Computed values

At the r2SCAN meta-GGA level, Mg2ZnGa5 (space group Pbam) shows a principal EFG component V_zz at the Mg site of 0.04 ×10²¹ V/m², an EFG asymmetry parameter η at the Mg site of 0.44, a magnitude of e²qQ/h at the Mg site of 0.214 MHz, a highest Mg NQR frequency of 0.062 MHz, a principal EFG component V_zz at the Zn site of 0.52 ×10²¹ V/m² and an EFG asymmetry parameter η at the Zn site of 0.20. At the r2SCAN meta-GGA level, SnLaSbO6 (space group P312) (remark: without LO-TO splitting) shows a highest optical phonon frequency at Γ of 671 cm-1.